{"compound": "Sc2Co21B6", "space_group": "Fm-3m", "method": "DFT-r2SCAN", "mean onsite force constant of the scandium atoms [N/m]": 161, "mean onsite force constant of the cobalt atoms [N/m]": 173, "mean onsite force constant of the boron atoms [N/m]": 158}
{"compound": "K2PrCl5", "space_group": "Pnma", "method": "r²SCAN+rVV10", "mean onsite force constant of the potassium atoms [N/m]": 32, "mean onsite force constant of the praseodymium atoms [N/m]": 155, "mean onsite force constant of the chlorine atoms [N/m]": 57}
{"compound": "hexagonal RbSr(CO3)F", "space_group": "P-6m2, no. 187", "method": "DFT-r2SCAN", "mean onsite force constant of the rubidium atoms [N/m]": 38, "mean onsite force constant of the strontium atoms [N/m]": 126, "mean onsite force constant of the carbon atoms [N/m]": 894, "mean onsite force constant of the oxygen atoms [N/m]": 374, "mean onsite force constant of the fluorine atoms [N/m]": 56}
{"compound": "orthorhombic AgNi2CoF8", "space_group": "Cmmm, no. 65", "method": "r²SCAN+U", "mean onsite force constant of the silver atoms [N/m]": 194, "mean onsite force constant of the nickel atoms [N/m]": 204, "mean onsite force constant of the cobalt atoms [N/m]": 228, "mean onsite force constant of the fluorine atoms [N/m]": 106}
{"compound": "Ba3TlBr", "space_group": "P21/m", "method": "r²SCAN+rVV10", "mean onsite force constant of the barium atoms [N/m]": 37, "mean onsite force constant of the thallium atoms [N/m]": 39, "mean onsite force constant of the bromine atoms [N/m]": 32}
{"compound": "rhombohedral MoTeO6", "space_group": "R-3, no. 148", "method": "DFT-r2SCAN", "mean onsite force constant of the molybdenum atoms [N/m]": 549, "mean onsite force constant of the tellurium atoms [N/m]": 653, "mean onsite force constant of the oxygen atoms [N/m]": 237}
{"compound": "LiTaO2", "space_group": "P63/mmc", "method": "DFT-r2SCAN", "mean onsite force constant of the lithium atoms [N/m]": 50, "mean onsite force constant of the tantalum atoms [N/m]": 578, "mean onsite force constant of the oxygen atoms [N/m]": 223}
{"compound": "monoclinic SmMoO4Cl", "space_group": "C2/m, no. 12", "method": "DFT-r2SCAN", "mean onsite force constant of the samarium atoms [N/m]": 185, "mean onsite force constant of the molybdenum atoms [N/m]": 974, "mean onsite force constant of the oxygen atoms [N/m]": 258, "mean onsite force constant of the chlorine atoms [N/m]": 65}
{"compound": "orthorhombic Ag5BS4", "space_group": "Pmmn, no. 59", "method": "DFT-r2SCAN", "mean onsite force constant of the silver atoms [N/m]": 60, "mean onsite force constant of the boron atoms [N/m]": 210, "mean onsite force constant of the sulfur atoms [N/m]": 146}
{"compound": "triclinic Sr2Cr3O8", "space_group": "P-1, no. 2", "method": "r²SCAN+U", "mean onsite force constant of the strontium atoms [N/m]": 133, "mean onsite force constant of the chromium atoms [N/m]": 400, "mean onsite force constant of the oxygen atoms [N/m]": 205}
{"compound": "hR24-WB3", "method": "DFT-r2SCAN", "mean onsite force constant of the tungsten atoms [N/m]": 394, "mean onsite force constant of the boron atoms [N/m]": 319}
{"compound": "beta-FeSO4", "method": "r²SCAN+U", "mean onsite force constant of the iron atoms [N/m]": 153, "mean onsite force constant of the sulfur atoms [N/m]": 1231, "mean onsite force constant of the oxygen atoms [N/m]": 368}
{"compound": "SrBPO5", "space_group": "P3121", "method": "DFT-r2SCAN", "mean onsite force constant of the strontium atoms [N/m]": 102, "mean onsite force constant of the boron atoms [N/m]": 498, "mean onsite force constant of the phosphorus atoms [N/m]": 1047, "mean onsite force constant of the oxygen atoms [N/m]": 380}
{"compound": "monoclinic CsGdMo2O8", "space_group": "P2/c, no. 13", "method": "DFT-r2SCAN", "mean onsite force constant of the cesium atoms [N/m]": 25, "mean onsite force constant of the gadolinium atoms [N/m]": 200, "mean onsite force constant of the molybdenum atoms [N/m]": 916, "mean onsite force constant of the oxygen atoms [N/m]": 249}
{"compound": "inverse perovskite LiBaF3", "method": "DFT-r2SCAN", "mean onsite force constant of the lithium atoms [N/m]": 67, "mean onsite force constant of the barium atoms [N/m]": 106, "mean onsite force constant of the fluorine atoms [N/m]": 72}
{"compound": "rhombohedral Li2Ta4O11", "space_group": "R-3c, no. 167", "method": "DFT-r2SCAN", "mean onsite force constant of the lithium atoms [N/m]": 33, "mean onsite force constant of the tantalum atoms [N/m]": 500, "mean onsite force constant of the oxygen atoms [N/m]": 244}
{"compound": "rhombohedral SrCaTe2", "space_group": "R-3m, no. 166", "method": "r²SCAN+rVV10", "mean onsite force constant of the strontium atoms [N/m]": 67, "mean onsite force constant of the calcium atoms [N/m]": 60, "mean onsite force constant of the tellurium atoms [N/m]": 71}
{"compound": "triclinic Ba3SrCa2W2O12", "space_group": "P1, no. 1", "method": "DFT-r2SCAN", "mean onsite force constant of the barium atoms [N/m]": 96, "mean onsite force constant of the strontium atoms [N/m]": 74, "mean onsite force constant of the calcium atoms [N/m]": 176, "mean onsite force constant of the tungsten atoms [N/m]": 590, "mean onsite force constant of the oxygen atoms [N/m]": 185}
{"compound": "PrSF", "space_group": "P4/nmm", "method": "DFT-r2SCAN", "mean onsite force constant of the praseodymium atoms [N/m]": 156, "mean onsite force constant of the sulfur atoms [N/m]": 113, "mean onsite force constant of the fluorine atoms [N/m]": 80}
{"compound": "hexagonal CaIn2", "space_group": "P63/mmc, no. 194", "method": "DFT-r2SCAN", "mean onsite force constant of the calcium atoms [N/m]": 57, "mean onsite force constant of the indium atoms [N/m]": 86}
{"compound": "K2SbB3O8", "space_group": "P21/c", "method": "DFT-r2SCAN", "mean onsite force constant of the potassium atoms [N/m]": 48, "mean onsite force constant of the antimony atoms [N/m]": 626, "mean onsite force constant of the boron atoms [N/m]": 581, "mean onsite force constant of the oxygen atoms [N/m]": 356}
{"compound": "monoclinic Cs2S2O8", "space_group": "P21/c, no. 14", "method": "DFT-r2SCAN", "mean onsite force constant of the cesium atoms [N/m]": 31, "mean onsite force constant of the sulfur atoms [N/m]": 1250, "mean onsite force constant of the oxygen atoms [N/m]": 362}
{"compound": "tetragonal Li2CaGeO4", "space_group": "I-42m, no. 121", "method": "DFT-r2SCAN", "mean onsite force constant of the lithium atoms [N/m]": 85, "mean onsite force constant of the calcium atoms [N/m]": 121, "mean onsite force constant of the germanium atoms [N/m]": 599, "mean onsite force constant of the oxygen atoms [N/m]": 226}